## BaPdSnSi2 (space group I4mm)
PET-OMAD-S (machine-learned potential) results
conventional cell volume (10 atoms): 218.5 Å³

## CaYAgZn (space group F-43m)
vdW-DF-C09 results
conventional cell volume (16 atoms): 358.2 Å³
volume per atom: 22.39 Å³

## LaAsS (space group Pnma)
r2SCAN+rVV10 results
conventional cell volume (Z = 8): 574.8 Å³

## ordered Zr0.4Ti0.6C (space group Immm)
PET-OMAD-S (machine-learned potential) results
conventional cell volume: 221.3 Å³
number of atoms in the cell: 20

## TaW4C5 (space group P-6m2)
PBE results
conventional cell volume (Z = 1): 106.1 Å³

## SrAl2PbO6 (space group P4/mmm)
MACE-MPA-0 (machine-learned potential) results
conventional cell volume (Z = 1): 113.4 Å³

## Zr3N4 (space group Fd-3m)
PBE results
conventional cell volume (56 atoms): 768.9 Å³
volume per atom: 13.73 Å³

## Mg2Hg2STe3 (space group Pmm2)
r²SCAN results
conventional cell volume: 254.1 Å³
number of formula units Z: 1

## CaMgGeSe3 (space group P-6)
PBE results
conventional cell volume (Z = 1): 155.6 Å³

## Sc3AlO6 (space group Cm)
PBE results
conventional cell volume (20 atoms): 231.2 Å³

## ordered Ga0.25Al0.75N (space group Pmm2)
r²SCAN results
conventional cell volume: 85.25 Å³
number of atoms in the cell: 8
volume per atom: 10.66 Å³

## Sn3Ge2Si (space group I-4m2)
mBEEF results
conventional cell volume (Z = 2): 338.8 Å³

## Na2CuAl4Si2 (space group I4/mmm)
r²SCAN results
conventional cell volume: 338.2 Å³
number of atoms in the cell: 18

## NaS (space group Pm-3m)
PBE results
conventional cell volume: 39.36 Å³
number of atoms in the cell: 2

## NaFeO2 (space group Pna21)
rVV10 results
conventional cell volume: 218.6 Å³
number of formula units Z: 4

## Hf2HgC (space group Cmcm)
r²SCAN results
conventional cell volume (Z = 4): 269.6 Å³
volume per atom: 16.85 Å³

## Y4N2Br5Cl (space group Cm)
PET-OMAD-S (machine-learned potential) results
conventional cell volume: 598.2 Å³
number of formula units Z: 2

## Nb2Fe3Ir (space group P63/mmc)
r²SCAN results
conventional cell volume: 171.5 Å³
number of formula units Z: 2

## RbLiZn2O3 (space group P42/mnm)
r2SCAN+rVV10 results
conventional cell volume: 358.1 Å³
number of formula units Z: 4
volume per atom: 12.79 Å³

## Ca2Au9Zn3 (space group C2/c)
r²SCAN results
conventional cell volume (56 atoms): 1046 Å³

## KBeSb (space group P63/mmc)
r²SCAN results
conventional cell volume: 166.2 Å³
number of atoms in the cell: 6

## Ga11WSe30 (space group P1)
r2SCAN+rVV10 results
conventional cell volume: 1076 Å³
number of atoms in the cell: 42

## Ti (space group Im-3m)
LDA results
conventional cell volume (2 atoms): 31.70 Å³

## RbPdF6 (space group R-3m)
PBEsol results
conventional cell volume (hexagonal axes, 24 atoms): 387.6 Å³